Compound; Symmetry; Case; Functional; Remark; Result
Tl2PbW2O8; R-3m; -; HSE06; -; theoretical direct band gap 4.56 eV
Au2Ag7InSn2; Amm2; neutral tin monovacancy (next to 6 Ag, 2 In and 4 Sn), supercell of 36 atoms; PBEsol; doubtful; electronic density of states near the Fermi level (within about 0.4 eV) 0.238 states/eV per atom
HgZn3O4; Pmn21; -; r²SCAN + SOC; The undoped crystal's own electrons and holes change the coefficient by 10 μV/K or more up to 10¹⁹ per cm³ at 300 K, up to 10²⁰ at 600 K and up to 10²⁰ at 900 K, and the second set's often at heavier doping and lower temperature too. Those values, of which some even have their sign reversed, hang on the gap, and on giving electrons and holes the same relaxation time. r2SCAN usually makes a gap too narrow. HSE06 gives these bands a gap of 1.22 eV; "undoped conductivity σ along lattice vector a divided by scattering time τ at 300 K 0.30 ×10¹⁸ per Ω m s; undoped conductivity σ along lattice vector a divided by scattering time τ at 600 K 1.4 ×10¹⁸ per Ω m s; undoped conductivity σ along lattice vector a divided by scattering time τ at 900 K 3.1 ×10¹⁸ per Ω m s; σ_b/τ (undoped, 300 K) 0.24 ×10¹⁸ per Ω m s; σ_b/τ (undoped, 600 K) 1.2 ×10¹⁸ per Ω m s; σ_b/τ (undoped, 900 K) 2.8 ×10¹⁸ per Ω m s"
TiV5Sn2O2; Amm2; -; PBEsol; -; electronic density of states near the Fermi level (within about 0.4 eV) 0.812 states/eV per atom
ScPdNi4; F-43m; -1.5% axial strain in the [110] direction; r²SCAN; -; "density 8.558 g/cm³; mean distance to the closest neighbouring atom 2.480 Å; shortest Pd–X distance (X in the first shell) 2.752 Å; longest Pd bond length in the first coordination shell 2.918 Å; average transverse strain 0.449 %"
film of tantalum dioxide (101) (P42/mnm) on silver indium telluride (110) (I-42d); -; -; r²SCAN+rVV10; this method failed a lab check: work of separation; ideal work of separation (W_sep) 0.860 J/m²
FeTi(PO4)2; P1; -; r²SCAN+U; -; "average QTAIM atomic volume of Fe 10.4 Å3; average QTAIM atomic volume of Ti 6.8 Å3; average QTAIM atomic volume of P 2.8 Å3; average QTAIM atomic volume of O 15.3 Å3"
LiNiUSe3; P21/m; -; r²SCAN; -; "net magnetization 0.098 T; spin polarization P at the Fermi energy 69 %"
BaCu(PO4)F; P212121; (001) surface, ending in BaO over O; r²SCAN; -; surface energy γ 0.71 J/m²
RaRhF5; Immm; -; r²SCAN; -; CBM effective mass 0.79 mₑ
GaSeCl; P21/m; -; PBEsol+D3(BJ); -; cell volume per atom 23.7 A^3/atom
LaYMo2N6; Amm2; -; PBEsol; -; cell volume per atom 14.0 A^3/atom
3C-SiC; F-43m; -; diffusion Monte Carlo on cohesion (with LDA's fixed nodes, against r²SCAN+rVV10); -; ΔE_coh (DMC − DFT) -0.10 eV per atom
GaH2Br5; P1; -; r²SCAN+rVV10; -; energy offset between the first and second valence bands 0.11 eV
Mo2CoB2; Immm; +1% equibiaxial strain in (001); HSE06; -; "electronic density of states near the Fermi level (within about 0.2 eV) 0.407 states/eV per atom; strain energy 4.247 meV atom⁻¹; average in-plane stress (σ_xx + σ_yy)/2 (tensile > 0) 6.710 GPa"
Li2UI6; P-31m; -; r²SCAN+rVV10; -; spacing between the uppermost valence band and the next one of like spin 0.00 eV